DFT results

With spin-polarised G0W0@HSE06 (with r2SCAN+U's spin-orbit coupling added), we obtain for VB₂O₄ in C2/c a CBM spin splitting (G0W0+SOC, HSE06 starting point) of 0.00 eV, a HSE06+G0W0 band gap with spin-orbit coupling of 6.10 eV and an E(lowest empty d) − E_CBM (G₀W₀/HSE06 + SOC) of 0.00 eV.